Computed values

compound	symmetry	theory	result
NaTiVS4	Cm	DFT-r2SCAN	mean on-site force constant Φii of Na 31 N/m; mean on-site force constant Φii of Ti 121 N/m; mean on-site force constant Φii of V 133 N/m; mean on-site force constant Φii of S 129 N/m
inverse weberite MnFeF5·2H2O	-	r2SCAN+U	mean on-site force constant Φii of Mn 166 N/m; mean on-site force constant Φii of Fe 331 N/m; mean on-site force constant Φii of O 592 N/m; mean on-site force constant Φii of H 279 N/m; mean on-site force constant Φii of F 110 N/m
Hf2Ag	I4/mmm	DFT-r2SCAN	mean on-site force constant Φii of Hf 166 N/m; mean on-site force constant Φii of Ag 59 N/m
Ti5Si4	Pnma	DFT-r2SCAN	mean on-site force constant Φii of Ti 187 N/m; mean on-site force constant Φii of Si 190 N/m
ordered Mg0.5Hg0.5S	Pna21	DFT-r2SCAN	mean on-site force constant Φii of Mg 109 N/m; mean on-site force constant Φii of Hg 68 N/m; mean on-site force constant Φii of S 119 N/m
CsGdZnSe3	Cmcm	r2SCAN+rVV10	mean on-site force constant Φii of Cs 28 N/m; mean on-site force constant Φii of Gd 122 N/m; mean on-site force constant Φii of Zn 92 N/m; mean on-site force constant Φii of Se 98 N/m
Al2CTe	I-42d	DFT-r2SCAN	mean on-site force constant Φii of Al 182 N/m; mean on-site force constant Φii of C 259 N/m; mean on-site force constant Φii of Te 137 N/m
ordered SrAgSb0.5P0.5	P-6m2	r2SCAN+rVV10	mean on-site force constant Φii of Sr 61 N/m; mean on-site force constant Φii of Ag 72 N/m; mean on-site force constant Φii of Sb 133 N/m; mean on-site force constant Φii of P 68 N/m
InYBaO4	P21/c	DFT-r2SCAN	mean on-site force constant Φii of Ba 105 N/m; mean on-site force constant Φii of Y 230 N/m; mean on-site force constant Φii of In 281 N/m; mean on-site force constant Φii of O 145 N/m
Hf2NiRuSb2	I-42d	DFT-r2SCAN	mean on-site force constant Φii of Hf 189 N/m; mean on-site force constant Φii of Ni 137 N/m; mean on-site force constant Φii of Ru 240 N/m; mean on-site force constant Φii of Sb 185 N/m
Ni4CaB	P6/mmm	DFT-r2SCAN	mean on-site force constant Φii of Ca 100 N/m; mean on-site force constant Φii of Ni 143 N/m; mean on-site force constant Φii of B 184 N/m
AlNb6Te	Pm-3	DFT-r2SCAN	mean on-site force constant Φii of Nb 142 N/m; mean on-site force constant Φii of Al 122 N/m; mean on-site force constant Φii of Te 180 N/m